DFT results

With PBEsol+DMFT, we obtain for Nb2MgO5 (Cmcm, orthorhombic) (constrained to the MgTi2O5 lattice) a largest lasting moment of a d shell in the paramagnet of 0.095 μB and a largest instantaneous moment of a d shell of 1.389 μB.
With r²SCAN+U+rVV10, we obtain for WSe6ICl6 (P-1) an elastic constant (C44) of 6.8 GPa, an elastic constant (C55) of 9.0 GPa, an elastic constant (C66) of 8.5 GPa, an elastic constant (C14) of -2.0 GPa, an elastic constant (C15) of 0.9 GPa and an elastic constant (C16) of -1.6 GPa.
Calculations on the point defect Va_N in lithium azide (C2/m, monoclinic) (2d site at (0, 0.5, 0.5)) with r²SCAN with HSE06 band edges yield a zero phonon line (hole capture at charge 0) of 3.39 eV, a relaxation energy (hole capture at charge 0) of 1.65 eV, a mean phonon energy (hole capture at charge 0) of 137 meV, a lower bound on the Huang Rhys factor (hole capture at charge 0) of 12.0, a classical barrier to nonradiative capture (hole capture at charge 0) of 0.46 eV and an emission peak if radiative (hole capture at charge 0) of 1.75 eV.
Calculations on the (010) face of In3AsSe2S (Pmn21, orthorhombic) (top layer InAs, then InS, from the bulk band edges) with DFT-HSE06 yield a surface electron affinity of 4.11 eV.